DFT results

DFT-r2SCAN predicts that CaV$_2$Se$_4$ (space group Pnma) has a spin polarisation near the Fermi level of 98.58 %. DFT-r2SCAN gives Y2Co5P2 (space group P4/mmm) a spin polarisation near the Fermi level of 11.07 % and a largest spin moment on one atom of 1.395 μB.